First-principles data

We ran HSE06 on monoclinic Ag₃AuCd₂Ge₂S₄Se₄ (C2, no. 5) and found that its unit-cell volume is 802.0 Å³ and its number of atoms in the cell is 32.